First-principles data

compound, space group, functional, result
SrCa2(OH)F5, No. 166, r2SCAN, unit cell volume (hexagonal axes) 818.4 Å³; number of atoms in the cell 60; volume per atom 13.64 Å³
Cd3SSe2, No. 71, r2SCAN, unit cell volume 264.8 Å³; number of atoms in the cell 12
As2Te, No. 164, r²SCAN+D4, unit cell volume 225.8 Å³; number of atoms in the cell 9; volume per atom 25.09 Å³
AlInS2Se, No. 9, PET-OMat-S (machine-learned potential), unit cell volume 572.8 Å³; number of atoms in the cell 20
K2MnBr2Cl2, Immm, r²SCAN+U+rVV10, unit cell volume (Z = 2) 398.0 Å³
Y2Ni2S5, No. 36, r2SCAN, unit cell volume 648.0 Å³; number of formula units Z 4
HfTiSi2O8, No. 143, r2SCAN, unit cell volume (12 atoms) 254.3 Å³; volume per atom 21.19 Å³
LaAg5, No. 216, BEEF-vdW, unit cell volume 521.7 Å³; number of atoms in the cell 24
Ba3CaRu2O9, No. 194, r2SCAN, unit cell volume 440.7 Å³; number of formula units Z 2
cubic Laves phase Au2Bi, -, PBEsol, unit cell volume (24 atoms) 501.1 Å³; volume per atom 20.88 Å³
cesium hexafluorozirconate (Cs2ZrF6), No. 164, r2SCAN, unit cell volume (Z = 1) 176.6 Å³
Rh2Pt5, C2/m, PBEsol, unit cell volume 204.1 Å³; number of formula units Z 2
Hf4MoC2N3, No. 107, r2SCAN, unit cell volume (Z = 2) 229.9 Å³
HfTi2SSe5, No. 156, r²SCAN+D3(BJ), unit cell volume (9 atoms) 202.7 Å³
La6N2Se3S, No. 5, PBEsol, unit cell volume 565.6 Å³; number of formula units Z 2
KHfSb, No. 129, r2SCAN, unit cell volume (6 atoms) 187.8 Å³